First-principles data

KNaLiVS4 (I-4, tetragonal) / DFT (LDA) / volume of the conventional unit cell: 353.5 Å³ / number of atoms in the cell: 16